{"formula": "NaSr2LaTi4O12", "sg": "P-42m, #111", "xc": "r2SCAN with the gap of HSE06, with independent particles", "largest principal refractive index in the long-wavelength limit": 2.25, "Wemple–DiDomenico oscillator energy [eV]": 7.2}
{"formula": "LiAlTiO4", "sg": "Imma, #74", "xc": "r2SCAN with the gap of HSE06, with independent particles", "largest principal refractive index in the long-wavelength limit": 2.03, "Wemple–DiDomenico oscillator energy [eV]": 8.2}